crystal & symmetry & system & theory & remark & result \\
\hline
Zn$_3$BeO$_4$ & Pmn2$_1$ & Li$_{\mathrm{Zn}}$, position 2a, x/a = 0, y/b = 0.15, z/c = 0 & r2SCAN with HSE06 band edges & further charges may be stable & free-to-bound emission linewidth at 300 K (electron capture in charge state 0) 0.58 eV \\
columbite magnesium niobate & - & Pm$_{\mathrm{Mg}}$ & HSE06 & further charges may be stable & free-to-bound emission linewidth at 300 K (hole capture in charge state 0) 0.69 eV \\
ZrMo2O8 & C2/m & Co on Zr's site & r2SCAN+rVV10 with HSE06 band edges & further charges may be stable & free-to-bound emission linewidth at 300 K (hole capture in charge state -2) 0.55 eV \\
W$_2$SeS$_3$ & Pm & Vac$_{\mathrm{S}}$, crystallographic site 1b, atomic coordinates (0.33, 0.5, 0.24) & r2SCAN+rVV10 with HSE06 band edges & - & free-to-bound emission linewidth at 300 K (hole capture in charge state -1) 0.17 eV \\
β-gallium(III) oxide & C2/m & O$_{\mathrm{i}}$ & HSE06 & further charges may be stable & free-to-bound emission linewidth at 300 K (electron capture in charge state +1) 0.91 eV \\
Ir$_3$Si$_5$ & P2$_1$/c & Vac$_{\mathrm{Ir}}$, 4e site (0.05, 0.25, 0.26) & r2SCAN with HSE06 band edges & further charges may be stable & free-to-bound emission linewidth at 300 K (hole capture in charge state -3) 0.21 eV \\
Mg₂SiO₄ & No. 164 & Mg-site Sm, Wyckoff position 1a (0, 0, 0) & r2SCAN with HSE06 band edges & further charges may be stable & free-to-bound emission linewidth at 300 K (hole capture in charge state 0) 0.62 eV \\
KNaTe & Pnma & Vac$_{\mathrm{K}}$ & r2SCAN+rVV10 with HSE06 band edges & further charges may be stable & free-to-bound emission linewidth at 300 K (electron capture in charge state 0) 0.37 eV \\